Computed values

TaGeW2Si2 (No. 38), under 10 GPa pressure by hybrid DFT (HSE06) → electronic DOS in a window of about ±0.2 eV centered on the Fermi energy 0.434 states/eV per atom
KTl2CrBr6 (No. 148) by hybrid DFT (HSE06) → calculated smallest direct band-gap energy E_g,dir 2.82 eV, bandgap calculated with spin–orbit coupling (SOC) 2.59 eV
Ni7PtSi8 (No. 2) by DFT (r2SCAN) → C45 7.2 GPa, C46 -0.1 GPa, C56 -0.5 GPa
HfRh5 (Cmmm), +1.5% biaxial strain in the (100) plane by vdW-DF-cx → electronic DOS in a window of about ±0.2 eV centered on the Fermi energy 1.161 states/eV per atom
K2TlPaS4 (No. 10) by r²SCAN+rVV10 → average electron effective mass 9.90 m_e
vanadium pentoxide (No. 63), N incorporated on the O sublattice, 8f site at (0, 0.25, 0.57) by r²SCAN+rVV10 with HSE06 band edges → ZPL position for hole capture by a center of charge -1 2.10 eV, relaxation energy for hole capture in charge state -1 0.76 eV, average phonon energy for hole capture in charge state -1 69 meV, HR factor S, lower limit (h⁺ capture, charge state -1) 11.1, classical activation barrier to radiationless hole capture at a centre of charge -1 0.59 eV, luminescence band maximum for radiative capture of a hole by the defect with charge -1 1.34 eV
La2MgPd4P3 (No. 115) by DFT (r2SCAN) → imaginary part of the dielectric constant due to interband transitions at 0.5 eV 49, imaginary part of the dielectric constant due to interband transitions at 0.75 eV 37, imaginary part of the dielectric constant due to interband transitions at 1 eV 22, imaginary part of the dielectric constant due to interband transitions at 1.25 eV 14, imaginary part of the dielectric constant due to interband transitions at 1.5 eV 13, imaginary part of the dielectric constant due to interband transitions at 2 eV 13
nickel monophosphide (No. 61) by DFT (r2SCAN) → C_abs/V of a small sphere in water (400–700 nm) 13 μm²/μm³, C_abs/V of a small sphere in water (700–1350 nm) 4.9 μm²/μm³
V3Rh2Pt (No. 123) by DFT (r2SCAN) → K_0 232 GPa
IrWO5 (No. 9) by r²SCAN+rVV10 (remark: the magnetic order is undecided) → magnetization M 0.0 μB per atom
RbMgH2F (No. 123) by DFT (r2SCAN) → V/N 14 A^3/atom
CuGaTiSe3 (No. 63) by DFT (r2SCAN) → avg. Bader vol. (Ga) 20.1 Å3, avg. Bader vol. (Cu) 12.5 Å3, avg. Bader vol. (Ti) 10.1 Å3, avg. Bader vol. (Se) 26.5 Å3
TiGa6 (No. 194) by DFT (r2SCAN) → first-neighbor distance r(Ga–Ga) 2.62 Å, shortest Ti–Ga distance 2.74 Å
Th2Fe17 (R-3m) by DFT (r2SCAN) → electric field gradient (EFG) V_zz at thorium nuclei -9.23 ×10²¹ V/m², EFG asymmetry parameter η at the Th site 0.00, Th NQCC (absolute value) 694 MHz, highest ν_NQR(Th) 208 MHz
La2Be2GeSi (No. 186) by DFT-PBEsol → magnetization M 0.0 μB per atom
Cu3Au12Zn (No. 123) by DFT (r2SCAN) → copper 3d density of states at the Fermi energy per eV per copper atom 0.069, gold 5d density of states at the Fermi energy per eV per gold atom 0.10, zinc 3d density of states at the Fermi energy per eV per zinc atom 0.003
BaNiGa (No. 198) by DFT (r2SCAN) → Ni NQCC (absolute value) 13.4 MHz, highest ν_NQR(Ni) 6.71 MHz, electric field gradient (EFG) V_zz at gallium nuclei 9.99 ×10²¹ V/m², EFG asymmetry parameter η at the Ga site 0.00, Ga NQCC (absolute value) 41.3 MHz, highest ν_NQR(Ga) 20.6 MHz
minyulite (KAl2(PO4)2F·4H2O) by hybrid DFT (HSE06) → optical permittivity ε_opt 2.33, index of refraction (n) 1.53, Δn 0.011, electronic zero-frequency reflectivity R(0) 0.043, high-frequency polarizability α_∞ 18.0 Å³ per formula unit; vs experimental value: refractive index = 1.533 (orthorhombic, at 589 nm, greatest principal value)
YZrCo2 (No. 123) by DFT-PBEsol → electronic DOS in a window of about ±0.2 eV centered on the Fermi energy 0.769 states/eV per atom, degree of spin polarisation around E_F -6.82 %, Hill shear modulus 43.95 GPa, Young's modulus E in the Hill approximation 116.8 GPa, elastic stiffness c11 183.1 GPa, elastic stiffness c12 62.46 GPa
Ti3Zn2O (No. 213), (111)-oriented surface by r²SCAN+rVV10 → surface energy per unit area 2.2 J m-2
Sr2Ni2As2N (No. 12) by DFT (r2SCAN) → electric field gradient (EFG) V_zz at nitrogen nuclei 1.06 ×10²¹ V/m², EFG asymmetry parameter η at the N site 0.21, N NQCC (absolute value) 0.525 MHz, highest ν_NQR(N) 0.421 MHz
KCu2Mg2V3O12 (C2/c) by r²SCAN+U → E_above_hull 13 meV atom⁻¹, density 3.78 g cm⁻³
ScMgPt2 (No. 123) by DFT (r2SCAN) → real part of the dielectric constant at a wavelength of 633 nm -7.1, imaginary part of the dielectric function at 633 nm 24
ZrTi2N4 (No. 63), free holes by r²SCAN + SOC (remark: The undoped crystal's own electrons and holes change the coefficient by 10 μV/K or more up to 10²¹ per cm³ at 300 K, up to 10²¹ at 600 K and up to 10²¹ at 900 K, and the second set's often at heavier doping and lower temperature too. Those values hang on the overlap, and on giving electrons and holes the same relaxation time. r2SCAN can close a real gap. HSE06 gives these bands no gap) → (S²σ/τ)_max at T = 300 K 0.64 ×10¹⁰ W/(m K² s), (S²σ/τ)_max at T = 600 K 3.7 ×10¹⁰ W/(m K² s), (S²σ/τ)_max at T = 900 K 7.7 ×10¹⁰ W/(m K² s)
tin tetrachloride (No. 14) by r²SCAN+rVV10 → splitting of the top two valence bands 0.00 eV
Ag5MgSbO6 (No. 163) by DFT (r2SCAN) → electric field gradient (EFG) V_zz at magnesium nuclei 0.65 ×10²¹ V/m², EFG asymmetry parameter η at the Mg site 0.00, Mg NQCC (absolute value) 3.13 MHz, highest ν_NQR(Mg) 0.939 MHz, electric field gradient (EFG) V_zz at antimony nuclei 0.45 ×10²¹ V/m², EFG asymmetry parameter η at the Sb site 0.00
barium dysprosium niobate (No. 225) by DFT (r2SCAN) → modulus of elasticity in shear 86.6 GPa, E-modulus 218 GPa, lateral contraction ratio ν 0.26, density 6.86 g cm⁻³, hydrostatic bulk modulus 151 GPa, Ranganathan–Ostoja-Starzewski anisotropy index 0.27; vs experimental value: density = 6.89 g/cm³
Ca2MgO3 (P-3m1), holes by r²SCAN + SOC → thermopower S with 1e+18 carriers/cm³ at 300 K 555 μV/K, thermopower S with 1e+19 carriers/cm³ at 300 K 360 μV/K, thermopower S with 1e+20 carriers/cm³ at 300 K 191 μV/K, thermopower S with 1e+21 carriers/cm³ at 300 K 98 μV/K
Pa-3 MgTe2(100) on P42/nmc HfO2(001) by r²SCAN+rVV10 with HSE06 band edges → valence-band offset (MgTe2 minus HfO2) 3.76 eV, conduction-band offset (MgTe2 minus HfO2) -0.81 eV
LiBa2Cu3O6 (Fmmm) by DFT (r2SCAN) → E_f -1.7 eV atom⁻¹
CaRh2O4 (No. 62) by HSE06 with spin-orbit coupling where it matters, over all directions → average electron effective mass 1.11 m_e
Ta6AgAu3 (No. 38) by PET-OMAD-S (machine-learned potential) → lowest q = 0 optical phonon frequency ν_opt (minus sign if imaginary) 48.13 cm⁻¹